At the PET-OMat-S+D3(BJ) (machine-learned potential) level, TeAsI (C2/m) shows a unit cell volume (12 atoms) of 373.4 Å³ and a volume per atom of 31.11 Å³.
At the DFT-PBE level, Co2GaAs (P21) shows a unit cell volume (8 atoms) of 100.9 Å³.
At the SevenNet-l3i5 (machine-learned potential) level, BGa<sub>3</sub>Al<sub>3</sub>Sb<sub>7</sub> (R3m, no. 160) shows a unit cell volume (hexagonal axes) of 1176 Å³ and a number of atoms in the cell of 42.
At the r2SCAN+rVV10 level, (HBr)(HI) (Pmn21) shows a unit cell volume of 199.1 Å³ and a number of atoms in the cell of 8.
At the DFT-PBEsol level, W<sub>2</sub>GaC (tungsten gallium carbide) (P6<sub>3</sub>/mmc, no. 194) shows a unit cell volume (Z = 2) of 104.7 Å³.
According to DFT-r2SCAN, Mg<sub>2</sub>Co<sub>3</sub>Cu<sub>3</sub>C<sub>2</sub> (magnesium cobalt copper carbide) (P-4m2, no. 115) has a unit cell volume of 111.5 Å³ and a number of formula units Z of 1.
According to r2SCAN+rVV10, Pb<sub>2</sub>Se<sub>3</sub> (lead selenide) (C2/m, no. 12) has a unit cell volume (Z = 2) of 296.3 Å³.
At the DFT-r2SCAN level, TbPd2Cd4 (Fmmm) shows a unit cell volume of 563.4 Å³, a number of atoms in the cell of 28 and a volume per atom of 20.12 Å³.